{"formula": "Bi2AlSc6", "sg": "#189", "xc": "r²SCAN", "Im ε_inter at ħω = 3 eV": 12, "Im ε_inter at ħω = 5 eV": 8.1}